Simulation summary

monoclinic AgCu2F5 (No. 11) by r²SCAN+U -> energy above the hull (EAH) 40 meV per atom, D_calc 5.47 g cm⁻³
triclinic NaTlS2O7 (No. 2) by r2SCAN meta-GGA -> energy above the hull (EAH) 0.0 meV per atom, E_coh 4.19 eV per atom, D_calc 4.16 g cm⁻³, ΔE_f with SOC -1.543 eV per atom
monoclinic NaBi(IO3)4 (No. 9) by r²SCAN+rVV10 -> energy above the hull (EAH) 0.0 meV per atom, E_coh 3.13 eV per atom, D_calc 5.62 g cm⁻³, ΔE_f with SOC -0.661 eV per atom
tetragonal CsCdIn2Cl5 (No. 140) by r²SCAN+rVV10 -> energy above the hull (EAH) 53 meV per atom, E_coh 2.99 eV per atom, D_calc 4.08 g cm⁻³
triclinic C10H11NO2S (No. 2) by r²SCAN+rVV10 -> energy above the hull (EAH) 202 meV per atom, E_coh 4.83 eV per atom, D_calc 1.48 g cm⁻³
YCuMg30O32 (P4/mmm) by r2SCAN meta-GGA -> energy above the hull (EAH) 50 meV per atom, E_coh 5.25 eV per atom, D_calc 3.79 g cm⁻³
SrPbSe2 (P4/mmm) by r²SCAN+rVV10 -> energy above the hull (EAH) 0.0 meV per atom, E_coh 4.15 eV per atom, D_calc 6.34 g cm⁻³, ΔE_f with SOC -1.477 eV per atom
triclinic W2NCl8 (No. 2) by r²SCAN+U+rVV10 -> energy above the hull (EAH) 40 meV per atom, D_calc 4.12 g cm⁻³
monoclinic Tl2NdBiS4 (No. 10) by r²SCAN+rVV10 (remark: 4f levels left out) -> energy above the hull (EAH) 2 meV per atom, D_calc 6.79 g cm⁻³, ΔE_f with SOC -1.022 eV per atom
orthorhombic MnFeO3 (No. 73) by r²SCAN+U -> energy above the hull (EAH) 17 meV per atom, D_calc 5.00 g cm⁻³; vs experimental value: MnFeO3 (bixbyite, Ia-3): density = 4.945 g/cm³
monoclinic C10H16CoN2O4S4 (No. 14) by r²SCAN+rVV10 -> energy above the hull (EAH) 297 meV per atom, E_coh 4.33 eV per atom, D_calc 1.79 g cm⁻³
rhombohedral bismuth(III) iodide by r²SCAN+rVV10 -> energy above the hull (EAH) 0.0 meV per atom, E_coh 2.24 eV per atom, D_calc 5.70 g cm⁻³, ΔE_f with SOC -0.433 eV per atom; vs experimental value: cohesive energy = 1.62 eV per atom (heats of formation), density = 5.778 g/cm³ (trigonal, D0_5 type), formation enthalpy = -151 kJ/mol (298 K)
C4H8Cl2CuN2O4 (C2/c) by r²SCAN+rVV10 -> energy above the hull (EAH) 338 meV per atom, E_coh 4.14 eV per atom, D_calc 2.16 g cm⁻³
PbN2S2 (P212121) by r²SCAN+rVV10 -> energy above the hull (EAH) 502 meV per atom, E_coh 3.55 eV per atom, D_calc 5.07 g cm⁻³, ΔE_f with SOC 0.262 eV per atom; vs experimental value: PbN2S2 (phase not stated): density = 4.2 g/cm³
orthorhombic Na2MgCl4 (No. 55) by r2SCAN meta-GGA -> energy above the hull (EAH) 8 meV per atom, E_coh 3.42 eV per atom, D_calc 2.27 g cm⁻³
tetragonal Fr3Hg2F7 (No. 139) by r2SCAN meta-GGA -> energy above the hull (EAH) 0.0 meV per atom, D_calc 7.68 g cm⁻³, ΔE_f with SOC -2.275 eV per atom